Simulation summary

rhombohedral C2 Hf1 Ta1 in R-3m; Eliashberg theory (on r2SCAN's linear response, with PBEsol's spin-orbit correction); linear specific heat coefficient γ_el (r2SCAN, incl. any SOC correction): 4.01 mJ/(mol K²); anisotropic Eliashberg T_c (r2SCAN, with any spin-orbit correction): 4.2 K; electron-phonon interaction constant λ: 0.59; T_c from the isotropic Eliashberg equations using r2SCAN with any SOC correction applied: 4.0 K; spread of the SC gap Δ(k) over the FS (r2SCAN, incl. any SOC correction): 29 %; intrinsic London penetration depth from r²SCAN, with any correction for spin-orbit coupling: 39 nm
rhombohedral Na8 Sn3 in R-3m; Eliashberg theory (on r2SCAN's linear response, with PBEsol's spin-orbit correction); linear specific heat coefficient γ_el (r2SCAN, incl. any SOC correction): 8.99 mJ/(mol K²); anisotropic Eliashberg T_c (r2SCAN, with any spin-orbit correction): 0.0 K; electron-phonon coupling strength from r²SCAN with any correction for spin-orbit interaction: 0.24; T_c from the isotropic Eliashberg equations using r2SCAN with any SOC correction applied: 0.0 K; twice the first moment of the Eliashberg function α²F(ω): 29.1 meV²; logarithmic moment ω_log of the Eliashberg spectral function at the r2SCAN level, after any spin-orbit correction: 7.6 meV
orthorhombic N3 Y2 Zr1 in Immm; r2SCAN with the coupling to phonons; linear specific heat coefficient γ_el (r2SCAN, incl. any SOC correction): 3.76 mJ/(mol K²)
orthorhombic Ba3 In4 Pt4 in Immm; Eliashberg theory (on r2SCAN's linear response, with PBEsol's spin-orbit correction); linear specific heat coefficient γ_el (r2SCAN, incl. any SOC correction): 13.12 mJ/(mol K²); anisotropic Eliashberg T_c (r2SCAN, with any spin-orbit correction): 0.0 K; electron-phonon coupling strength from r²SCAN with any correction for spin-orbit interaction: 0.36; T_c from the isotropic Eliashberg equations using r2SCAN with any SOC correction applied: 0.0 K; twice the first moment of the Eliashberg function α²F(ω): 40.3 meV²; logarithmic moment ω_log of the Eliashberg spectral function at the r2SCAN level, after any spin-orbit correction: 8.6 meV